Calculations on Ca4TiSn3Si4O20 [P-1] with HSE06 yield a calculated VBM–CBM gap of 5.15 eV.